Computed values

When the (331) surface of CoGe2 (Fm-3m) (no spin) is calculated with r2SCAN, the E_surf is 1.17 J/m².
We ran r2SCAN+rVV10 on the CuH2S4(001) surface (No. 12) and found that its E_surf is 0.18 J/m².
We ran optPBE-vdW on the LaRu2GeSi(100) surface (No. 107) (t_film = 8.5 Å) (remark: doubtful: it includes the strain energy of another functional's geometry) and found that its E_surf is 1.90 J/m².
When the (10-11) surface of Sr5Al5Si (P-6m2) is calculated with r2SCAN, the E_surf is 0.75 J/m².